Calculated properties

At the r2SCAN shifted to the HSE06 gap level, strontium scandium tantalum sulfide (Sr2ScTaS6) (space group #14) shows a calculated E_onset − Eg of 0.05 eV, a direct absorption edge (α = 10 μm⁻¹) of 2.04 eV, an α_dir(589 nm) of 16 per μm and a η_max of an ideal 0.5 μm thick solar cell (direct transitions only) of 26.5 %. According to r2SCAN shifted to the HSE06 gap, yttrium hafnium sulfide (Y2HfS5) (space group #62) has a calculated E_onset − Eg of 0.52 eV, a direct absorption edge (α = 10 μm⁻¹) of 3.29 eV, an α_dir(589 nm) of 0.11 per μm and a η_max of an ideal 0.5 μm thick solar cell (direct transitions only) of 10.7 %. At the r2SCAN+U+rVV10 shifted to the HSE06 gap level, Br4 I2 Mo1 Rb2 (space group #12) shows a calculated E_onset − Eg of 0.54 eV, a direct absorption edge (α = 10 μm⁻¹) of 2.22 eV, an α_dir(589 nm) of 1.7 per μm and a η_max of an ideal 0.5 μm thick solar cell (direct transitions only) of 18.6 %. At the r2SCAN shifted to the HSE06 gap level, erbium molybdenum boride (ErMoB4) (space group #55) (remark: 4f levels left out) shows a calculated E_onset − Eg of 0.15 eV, a direct absorption edge (α = 10 μm⁻¹) of 0.98 eV, an α_dir(589 nm) of 55 per μm and a η_max of an ideal 0.5 μm thick solar cell (direct transitions only) of 14.9 %. At the r2SCAN shifted to the HSE06 gap level, lanthanum hafnium vanadium nitride (La2HfVN5) (space group #36) shows a calculated E_onset − Eg of 0.46 eV, a direct absorption edge (α = 10 μm⁻¹) of 2.91 eV, an α_dir(589 nm) of 0.80 per μm and a η_max of an ideal 0.5 μm thick solar cell (direct transitions only) of 16.4 %. At the r2SCAN+rVV10 shifted to the HSE06 gap level, FrAuSe2 (space group P4/mbm) shows a calculated E_onset − Eg of 0.49 eV, a direct absorption edge (α = 10 μm⁻¹) of 2.50 eV, an α_dir(589 nm) of 1.2 per μm and a η_max of an ideal 0.5 μm thick solar cell (direct transitions only) of 15.0 %. According to r2SCAN+rVV10 shifted to the HSE06 gap, C9H10N4O4 (space group #2) has a calculated E_onset − Eg of 0.01 eV, a direct absorption edge (α = 10 μm⁻¹) of 2.79 eV, an α_dir(589 nm) of 0.00 per μm and a η_max of an ideal 0.5 μm thick solar cell (direct transitions only) of 8.7 %. At the r2SCAN+rVV10 shifted to the HSE06 gap level, Cs(O2)4 (space group Immm) shows a calculated E_onset − Eg of 0.11 eV, a direct absorption edge (α = 10 μm⁻¹) of 1.78 eV and a η_max of an ideal 0.5 μm thick solar cell (direct transitions only) of 27.0 %.